First-principles data

* Mg2Ni in I4/mcm: r²SCAN reflectivity at 450 nm 65 %, reflectivity at 550 nm 53 %, reflectivity at 633 nm 60 %, reflectivity at 650 nm 60 %
* ZnMoO4 in P2/c, at 300 K: r²SCAN median phonon MFP for thermal transport 6.5 nm, median group speed of heat-conducting phonon modes 2.8 km/s, median lifetime of heat-carrying phonons 2.3 ps
* SmPdAs in P63mc: r²SCAN colour parameter L* 77, CIELAB a* -2, CIELAB b* 11, chroma in the CIE L*a*b* colour space 11
* tetragonal Ca2YPt7P3 in I-4m2, #119: r²SCAN 4d orbital population per Y atom (occupied states) 2.2, DOS-weighted average of E − EF over occupied Y 4d states -3.77 eV, 5d orbital population per Pt atom (occupied states) 8.9, DOS-weighted average of E − EF over occupied Pt 5d states -3.81 eV, 3p orbital population per P atom (occupied states) 3.8, DOS-weighted average of E − EF over occupied P 3p states -4.94 eV
* monoclinic FeZrBr7 in Pc, #7: r2SCAN+U+rVV10 electron effective mass along the b axis 11 m₀
* rhombohedral ordered Mg0.5Cd0.5Se in R3m, #160, native selenium interstitial: HSE06 (0/2+) thermodynamic transition level above the valence band edge 0.22 eV, (0/2+) thermodynamic transition level below the conduction band edge 2.09 eV
* tetragonal RbK2VSe4 in I-42m, #121: r2SCAN+rVV10 electron band mass 1.30 m₀
* Pt3Sb in I4/mmm, holes: HSE06 + SOC Seebeck coefficient S at T = 900 K and doping concentration 1e+18 cm⁻³ -4 μV/K, Seebeck coefficient S at T = 900 K and doping concentration 1e+19 cm⁻³ -4 μV/K, Seebeck coefficient S at T = 900 K and doping concentration 1e+20 cm⁻³ -3 μV/K
* ScSn in Cmcm, (111) surface: r²SCAN surface energy γ 0.83 J/m2
* rhombohedral Tl2PbBe2F8 in R-3m, #166: r2SCAN shifted to the HSE06 gap + SOC RI at 589 nm (polarization ⊥ c) 1.82, index of refraction for c-polarized light (589 nm) 1.79
* orthorhombic TiV2Mo3B4 in Amm2, #38: r²SCAN shear modulus of elasticity 208 GPa, Young modulus 502 GPa
* pyrite-type GeN2, +0.5% biaxial strain in the (001) plane: PET-OMAD-S (machine-learned potential) V/N 8.6 Å^3/atom